First-principles data

According to RPBE, dilithium oxide in Pn-3m has a cell volume V (Z = 2) of 78.39 Å³ and a volume per atom of 13.06 Å³.
According to r2SCAN, MgMn6Ge6 in Cmmm has a cell volume V of 392.1 Å³, a number of atoms in the cell of 26 and a volume per atom of 15.08 Å³.
According to MACE-MPA-0 (machine-learned potential), NbW6Al in P4/mmm has a cell volume V (8 atoms) of 128.8 Å³.
At the r2SCAN+rVV10 level, SrGa3Te4 in P-6m2 shows a cell volume V of 545.8 Å³, a number of atoms in the cell of 16 and a volume per atom of 34.11 Å³.
At the LDA level, W3AgS3 in P63/m shows a cell volume V of 235.0 Å³, a number of atoms in the cell of 14 and a volume per atom of 16.79 Å³.
At the PET-OMat-S (machine-learned potential) level, RbSmC2O6 in C2/c shows a cell volume V (Z = 4) of 586.4 Å³ and a volume per atom of 14.66 Å³.
At the SevenNet-l3i5 (machine-learned potential) level, Sn2ZrTiO6 in P4/mmm shows a cell volume V of 136.4 Å³ and a number of formula units Z of 1.
According to r2SCAN, rubidium hexachlorotellurate(IV) in I4/m has a cell volume V of 548.4 Å³ and a number of formula units Z of 2.
According to r2SCAN, CaZrTeO6 in P321 has a cell volume V of 345.9 Å³ and a number of formula units Z of 3.
At the r2SCAN0 level, LuRhF6 in R-3 shows a cell volume V (hexagonal axes, Z = 3) of 351.8 Å³.
According to r2SCAN, GaBAs2 in R3m has a cell volume V (hexagonal axes, Z = 6) of 434.9 Å³.
At the r2SCAN+rVV10 level, Nb3Si2 in P4/mbm shows a cell volume V (Z = 2) of 157.8 Å³.
At the r2SCAN level, Ti7NbN8SBr7 in P4mm shows a cell volume V of 519.4 Å³ and a number of atoms in the cell of 24.
At the r2SCAN+rVV10 level, Ca7Cd2Se3S6 in P-3m1 shows a cell volume V (Z = 1) of 416.0 Å³ and a volume per atom of 23.11 Å³.
At the r2SCAN level, K2In2IBr5 in P1 shows a cell volume V of 378.1 Å³ and a number of formula units Z of 1.
At the rigid-ion Morse (force field) level, Ba2ZrSnO6 in P4/mmm shows a cell volume V of 144.1 Å³ and a number of formula units Z of 1.
At the r2SCAN level, Th2N2BrCl in P21/m shows a cell volume V (12 atoms) of 246.9 Å³ and a volume per atom of 20.57 Å³.
At the r2SCAN level, ordered GaAs0.5Sb0.5 in P3m1 shows a cell volume V of 103.1 Å³ and a number of atoms in the cell of 4.
At the PBEsol level, Mn5Fe4Ni in P4/mmm shows a cell volume V of 108.7 Å³ and a number of atoms in the cell of 10.
According to PBEsol, NbRu3 in R-3m has a cell volume V (hexagonal axes) of 171.4 Å³ and a number of atoms in the cell of 12.
According to r2SCAN, HfFeIrIn in F-43m has a cell volume V of 264.8 Å³ and a number of formula units Z of 4.
At the MACE-MPA-0 (machine-learned potential) level, Y3AuZn2Al3 in P-62m shows a cell volume V (Z = 1) of 186.4 Å³ and a volume per atom of 20.71 Å³.
At the MS2 level, Mg4Sb5As3 in P1 shows a cell volume V of 385.2 Å³ and a number of formula units Z of 1.
According to LDA, Pb4SnS5 in I4/mmm has a cell volume V of 500.6 Å³ and a number of formula units Z of 2.